DFT results

With r²SCAN, we obtain for MnP-type rhodium monogermanide a volume of the conventional unit cell (8 atoms) of 120.9 Å³.

With r²SCAN, we obtain for trigonal ordered PdTe1.75Se0.25 in #156 a volume of the conventional unit cell of 293.4 Å³, a number of atoms in the cell of 12 and a volume per atom of 24.45 Å³.

With HSE, we obtain for orthorhombic WTiTl2O6 in #74 a volume of the conventional unit cell of 569.2 Å³ and a number of formula units Z of 4.

With PET-OMat-S (machine-learned potential), we obtain for rhombohedral AlB3N2As2 in #160 a volume of the conventional unit cell (hexagonal axes, Z = 3) of 268.8 Å³ and a volume per atom of 11.20 Å³.

Calculations on monoclinic Ir2InO6 in #11 with r²SCAN yield a volume of the conventional unit cell of 206.8 Å³ and a number of atoms in the cell of 18.

Calculations on Nb6AlSb in Pm-3 with rSCAN yield a volume of the conventional unit cell of 145.0 Å³ and a number of atoms in the cell of 8.

With r²SCAN, we obtain for tetragonal LuAg2NaF8 in #97 a volume of the conventional unit cell (24 atoms) of 318.0 Å³.

Calculations on Ni4AgPdSn8 in C2/m with r²SCAN yield a volume of the conventional unit cell of 543.8 Å³, a number of atoms in the cell of 28 and a volume per atom of 19.42 Å³.

Calculations on ScCoAlSi in Cmc21 with r²SCAN yield a volume of the conventional unit cell of 234.2 Å³ and a number of atoms in the cell of 16.

With r²SCAN, we obtain for rhombohedral Cd6S3Se2Te in #160 a volume of the conventional unit cell (hexagonal axes, Z = 3) of 1014 Å³.

With rSCAN, we obtain for Au in R-3m a volume of the conventional unit cell (hexagonal axes) of 158.1 Å³ and a number of atoms in the cell of 9.

With r²SCAN, we obtain for orthorhombic FeCrO4H2 in #43 a volume of the conventional unit cell of 513.3 Å³ and a number of atoms in the cell of 64.

With GGA-PBE, we obtain for TaNbP2O10 in P4mm a volume of the conventional unit cell of 174.2 Å³ and a number of formula units Z of 1.

Calculations on Cu2In2SnSb in R3m with GGA-PBEsol yield a volume of the conventional unit cell (hexagonal axes, Z = 3) of 383.6 Å³.

With r²SCAN, we obtain for Y2HfN in Immm a volume of the conventional unit cell of 176.9 Å³ and a number of atoms in the cell of 8.

With r²SCAN, we obtain for hexagonal GaNi4La in #187 a volume of the conventional unit cell of 88.32 Å³ and a number of formula units Z of 1.

Calculations on trigonal YLaCN2O2 in #156 with HISS+SOC yield a volume of the conventional unit cell of 106.0 Å³ and a number of formula units Z of 1.

Calculations on FeCoMn2 in F-43m with r²SCAN+rVV10 (remark: doubtful) yield a volume of the conventional unit cell (Z = 4) of 206.2 Å³.

With HSE12, we obtain for tetragonal SnHgAgCuSe4 in #82 a volume of the conventional unit cell (Z = 2) of 422.4 Å³.

With PET-OMAD-S+D3(BJ) (machine-learned potential), we obtain for trigonal AlGa3In2Sb6 in #156 a volume of the conventional unit cell of 354.4 Å³ and a number of formula units Z of 1.

With DFT-LDA, we obtain for rhombohedral Mg2PH in #166 a volume of the conventional unit cell (hexagonal axes) of 167.2 Å³ and a number of formula units Z of 3.

With PET-OMAD-S (machine-learned potential), we obtain for cubic Co7Hf4Ge6 in #229 a volume of the conventional unit cell (Z = 2) of 464.6 Å³.

With r²SCAN, we obtain for trigonal Rh2Se3 in #163 a volume of the conventional unit cell (Z = 4) of 395.2 Å³ and a volume per atom of 19.76 Å³.

With r²SCAN+rVV10, we obtain for triclinic SnRb2S3 in #2 a volume of the conventional unit cell of 384.6 Å³, a number of atoms in the cell of 12 and a volume per atom of 32.05 Å³.

With r²SCAN, we obtain for orthorhombic GaTa6C4 in #63 a volume of the conventional unit cell of 561.0 Å³, a number of formula units Z of 4 and a volume per atom of 12.75 Å³.

With GGA-PBE, we obtain for orthorhombic MnGeP3 in #62 a volume of the conventional unit cell (Z = 4) of 328.8 Å³.

Calculations on tetragonal Zn2GdSiGe in #123 with MACE-MPA-0 (machine-learned potential) yield a volume of the conventional unit cell of 183.5 Å³ and a number of formula units Z of 2.

With r²SCAN, we obtain for YCoNi3Sn6 in Cm a volume of the conventional unit cell (Z = 2) of 423.1 Å³.

Calculations on cubic Sn4In4SbP3 in #215 with r²SCAN yield a volume of the conventional unit cell (12 atoms) of 341.3 Å³.

Calculations on trigonal In2SrSbAs in #164 with HSE06+D3 yield a volume of the conventional unit cell (10 atoms) of 295.3 Å³.

Calculations on cubic SnPtCuAg in #216 with GGA-PBEsol yield a volume of the conventional unit cell (Z = 4) of 256.0 Å³.

With rVV10, we obtain for trigonal WTaCSe2 in #156 a volume of the conventional unit cell (Z = 1) of 86.98 Å³ and a volume per atom of 17.40 Å³.